DFT results

Zr2CuAsP (P3m1)
functional: r2SCAN+SOC
unit-cell volume: 172.8 Å³
number of formula units Z: 2

fcc Au
functional: vdW-DF2
unit-cell volume: 79.44 Å³
number of atoms in the cell: 4
volume per atom: 19.86 Å³

RhPtCu2Te8 (C2/m)
functional: PBEsol
unit-cell volume: 569.7 Å³
number of formula units Z: 2

Pb2HgSnTe4 (P4mm)
functional: HSE06
unit-cell volume (Z = 1): 258.5 Å³

TaNb4VN6 (P-6)
functional: r2SCAN
unit-cell volume: 133.1 Å³
number of formula units Z: 1
volume per atom: 11.09 Å³

Na2BrF (P4/mmm)
functional: SCAN+rVV10
unit-cell volume: 79.50 Å³
number of formula units Z: 1
volume per atom: 19.88 Å³

Fe2P-type Pt2Ge
functional: MACE-MPA-0 (a learned potential that was trained on PBE), at its own relaxed structure and not DFT's
unit-cell volume (9 atoms): 141.5 Å³

V4O7F5 (P1)
functional: r2SCAN+U
unit-cell volume: 193.9 Å³
number of atoms in the cell: 16

SrBe2P2 (I4/mmm)
functional: HSEsol
unit-cell volume: 163.7 Å³
number of formula units Z: 2

Mg2ScRuO6 (P1)
functional: r2SCAN
unit-cell volume: 214.8 Å³
number of atoms in the cell: 20

Ni3Si4 (C2/m)
functional: PBEsol
unit-cell volume (14 atoms): 177.9 Å³

CaNiSb2 (I-42d)
functional: HSE06+D3
unit-cell volume: 349.9 Å³
number of formula units Z: 4

Hf5Mn4Cu (P4/mmm)
functional: r2SCAN
remark: doubtful
unit-cell volume (Z = 1): 176.5 Å³

LiTlMg2Zn4S8 (P-42m)
functional: r2SCAN+rVV10
unit-cell volume: 336.0 Å³
number of atoms in the cell: 16

HfTiC2 (P4/mmm)
functional: PBE
unit-cell volume: 45.87 Å³
number of formula units Z: 1

ScIn2N3 (Cmc21)
functional: r2SCAN
unit-cell volume (Z = 4): 365.7 Å³

ZnPtO3 (R-3)
functional: r2SCAN+rVV10
unit-cell volume (hexagonal axes, Z = 6): 321.9 Å³

In2Ga2NSb3 (P3m1)
functional: LDA
unit-cell volume: 206.2 Å³
number of atoms in the cell: 8

Ti6CuTe2 (P-62m)
functional: r2SCAN
unit-cell volume (Z = 1): 158.4 Å³
volume per atom: 17.60 Å³

Mg6NbV2Pb3 (C2/m)
functional: r2SCAN+rVV10
unit-cell volume (24 atoms): 489.4 Å³

MgCd2Te3 (C2)
functional: r2SCAN
unit-cell volume (12 atoms): 372.0 Å³
volume per atom: 31.00 Å³

Li4Mn3Fe3Te2O16 (Cm)
functional: r2SCAN+U
unit-cell volume: 598.6 Å³
number of formula units Z: 2

SrSc2HfO6 (Pmc21)
functional: MACE-MPA-0 (machine-learned potential)
unit-cell volume (Z = 2): 248.5 Å³

Y4SnWS2 (P2/m)
functional: PET-OMAD-S (machine-learned potential)
unit-cell volume: 180.9 Å³
number of formula units Z: 1
volume per atom: 22.61 Å³